Formula  Symmetry  Theory  Unit cell volume (hexagonal axes, 24 atoms) [Å³]  Volume per atom [Å³]
In2Ga2P3As  R3m, #160  r²SCAN  565.8  23.58